DFT results

GeNiO6Te (P312), start: r²SCAN
functional: G0W0@r2SCAN
r2SCAN+G0W0 band gap: 3.86 eV
G0W0/r2SCAN lowest spin-allowed direct bandgap: 3.89 eV
exchange splitting of the conduction band minimum from G0W0 on top of r2SCAN: 0.00 eV
VBM spin splitting from G0W0 with an r2SCAN starting point: 0.00 eV